First-principles data

Calculations on orthorhombic HgPrCsSe3 (space group Cmcm) with r2SCAN+rVV10 yield a highest phonon frequency of 195 cm-1, a highest longitudinal phonon frequency at gamma of 195 cm-1, a mean phonon frequency of 101 cm-1, a Debye temperature of the mean phonon frequency of 194 K, a widest phonon gap of 0 cm-1 and a zero point energy of 18.8 meV/atom.

With DFT-r2SCAN, we obtain for monoclinic TmLiKF5 (space group P2_1/c) a highest phonon frequency of 583 cm-1, a mean phonon frequency of 265 cm-1, a Debye temperature of the mean phonon frequency of 509 K, a widest phonon gap of 0 cm-1, a zero point energy of 49.3 meV/atom and an isochoric specific heat at 298 K of 0.551 J/(g K).

Calculations on La4N2S3 (space group Pnnm) with DFT-r2SCAN yield a highest phonon frequency of 537 cm-1, a highest longitudinal phonon frequency at gamma of 535 cm-1, a mean phonon frequency of 210 cm-1, a Debye temperature of the mean phonon frequency of 404 K, a widest phonon gap of 0 cm-1 and a zero point energy of 39.1 meV/atom.

Calculations on hexagonal Ga3Ti2Zr3 (space group P6_3/mcm) with DFT-r2SCAN yield a highest phonon frequency of 264 cm-1, a mean phonon frequency of 171 cm-1, a Debye temperature of the mean phonon frequency of 327 K, a widest phonon gap of 0 cm-1, a zero point energy of 31.7 meV/atom and an isochoric specific heat at 298 K of 0.325 J/(g K).

Calculations on orthorhombic Au3K3Rb4O2 (space group Immm) with DFT-r2SCAN yield a highest phonon frequency of 303 cm-1, a mean phonon frequency of 96 cm-1, a Debye temperature of the mean phonon frequency of 185 K, a widest phonon gap of 27 cm-1, a zero point energy of 17.9 meV/atom and an isochoric specific heat at 298 K of 0.269 J/(g K).

Calculations on C3H5N9 (space group P-1) with r2SCAN+rVV10 yield a highest phonon frequency of 3416 cm-1, a highest longitudinal phonon frequency at gamma of 3416 cm-1, a mean phonon frequency of 1046 cm-1, a Debye temperature of the mean phonon frequency of 2007 K, a widest phonon gap of 1272 cm-1 and a zero point energy of 194.6 meV/atom.

Calculations on monoclinic GaYO3 (space group C2/c) with DFT-r2SCAN yield a highest phonon frequency of 768 cm-1, a highest longitudinal phonon frequency at gamma of 753 cm-1, a mean phonon frequency of 350 cm-1, a Debye temperature of the mean phonon frequency of 671 K, a widest phonon gap of 27 cm-1 and a zero point energy of 65.0 meV/atom.

With DFT-r2SCAN, we obtain for rhombohedral TeO3 (space group R-3c) a highest phonon frequency of 873 cm-1, a highest longitudinal phonon frequency at gamma of 873 cm-1, a mean phonon frequency of 419 cm-1, a Debye temperature of the mean phonon frequency of 804 K, a widest phonon gap of 127 cm-1 and a zero point energy of 78.0 meV/atom.